Compound  Symmetry  Case  Method  Result
HfTiNb4  C2/m  2 + 2 superlattice  BLYP  DOS within ~0.4 eV of E$_F$ 1.446 states/eV per atom
Ba$_3$Hg$_{10}$In  C2/m, No. 12  neutral Ba-site vacancy (18-fold site), supercell size: 28 atoms  DFT-HSE06  DOS within ~0.4 eV of E$_F$ 0.423 states/eV per atom
AlCoCu$_6$  P4/mmm, No. 123  -  DFT-PBEsol  DOS within ~0.4 eV of E$_F$ 0.515 states/eV per atom; max. atomic spin moment m$_s$ 1.196 μB
CdIn$_2$Ti$_2$Zr  I4/mmm, No. 139  constrained to the ZrTi$_2$ZnIn$_2$ lattice  DFT-PBEsol  DOS within ~0.4 eV of E$_F$ 0.841 states/eV per atom
Ag$_5$Ca$_4$Mg  P4/mmm, No. 123  In on the Mg site, substituted fraction x = 1/4  BEEF-vdW  DOS within ~0.4 eV of E$_F$ 0.559 states/eV per atom
CuNi  P6$_3$/mmc, No. 194  -  DFT-PBEsol  DOS within ~0.4 eV of E$_F$ 1.162 states/eV per atom
Nb$_5$Si$_3$  Fmmm, No. 69  -  WC  DOS within ~0.4 eV of E$_F$ 0.425 states/eV per atom
In$_2$Sn$_2$Te$_5$  P$\bar{3}$m1, No. 164  P$\bar{3}$m1 configuration, 0% heteroatomic pairs  rev-vdW-DF2  DOS within ~0.4 eV of E$_F$ 0.417 states/eV per atom; energy per atom referenced to the P$\bar{3}$m1-ordered phase with 29% unlike pairs -6.902 meV atom⁻¹
CSbTi$_2$  R$\bar{3}$m, No. 166  neutral Ti-site vacancy, supercell size: 28 atoms  DFT-HSE06  DOS within ~0.4 eV of E$_F$ 0.519 states/eV per atom
SrMg2Zn9  C2/m  neutral Zn-on-Mg antisite, 36-atom cell  DFT-HSE06  DOS within ~0.4 eV of E$_F$ 0.252 states/eV per atom
AuZr$_3$  P4/mmm, No. 123  Li on the Au site, substituted fraction x = 1/8  WC  DOS within ~0.4 eV of E$_F$ 0.879 states/eV per atom
Ge2Si5C  Cm  B substituting for Si (site 4 of 5), 1 in 30  GFN1-xTB (tight binding)  DOS within ~0.4 eV of E$_F$ 0.155 states/eV per atom